{"compound": "cesium samarium manganese selenide CsSmMnSe₃", "space_group": "Cmcm, orthorhombic", "method": "r2SCAN+rVV10", "remark": "4f moments left out", "net moment per formula unit [μB]": 0.00}
{"compound": "SrIn2As2", "space_group": "R-3m", "method": "DFT-PBE", "total magnetic moment per formula unit [μB]": 0.00}
{"compound": "vanadium ruthenium silicide VRu₃Si₂", "space_group": "P4/mmm, tetragonal", "method": "DFT-PBEsol", "remark": "doubtful", "total magnetic moment [μB/formula unit]": 0.16}
{"compound": "MnZn₂ intermetallic", "space_group": "Fd3̄m, cubic", "method": "DFT-r2SCAN", "total spin moment per formula unit [μB]": 0.00}
{"compound": "barium magnesium chloride BaMgCl₄", "space_group": "Pnna, orthorhombic", "method": "r2SCAN+rVV10", "total spin moment per formula unit [μB]": 0.00}
{"compound": "BiI3-type iron(III) chloride", "method": "rVV10", "remark": "not the ground state", "net magnetic moment per f.u. [μ_B]": 5.00}
{"compound": "MnFeCo₂ intermetallic", "space_group": "Cmm2, orthorhombic", "method": "optB88-vdW", "remark": "another spin order may be lower", "total magnetic moment [μB per formula unit]": 7.46}
{"compound": "Li3BaCuSe3", "space_group": "Pmm2", "method": "r2SCAN+rVV10", "magnetic moment [μB per formula unit]": 0.00}
{"compound": "wurtzite aluminum arsenide", "method": "r2SCAN+rVV10", "magnetic moment [μB per formula unit]": 0.00}
{"compound": "2H-VTe2", "space_group": "P63/mmc", "method": "r2SCAN+rVV10", "remark": "other calculations of this phase find no net moment", "net magnetic moment [μB per formula unit]": 1.00}
{"compound": "zinc indium selenide Zn₃In₂Se₆", "space_group": "R3, rhombohedral", "method": "r2SCAN+rVV10", "net magnetic moment [μB per formula unit]": 0.00}
{"compound": "TiFe₃In₂ intermetallic", "space_group": "P4/mmm, tetragonal", "method": "DFT-PBEsol", "remark": "doubtful; another spin order may be lower", "net magnetic moment per f.u. [μ_B]": 4.00}
{"compound": "YFeIn₅ intermetallic", "space_group": "P4/mmm, tetragonal", "method": "rSCAN", "remark": "not the ground state", "magnetic moment per formula unit [μB]": 1.99}
{"compound": "MgTe₂O₅", "space_group": "Pbcn, orthorhombic", "method": "DFT-r2SCAN", "total magnetic moment [μB/formula unit]": 0.00}
{"compound": "B2 RhHf", "method": "SCAN", "net magnetic moment per f.u. [μ_B]": 0.00}
{"compound": "CaMnO3", "space_group": "Pm-3m", "method": "PBEsol+SOC", "remark": "not the ground state", "magnetic moment [μB per formula unit]": 3.00}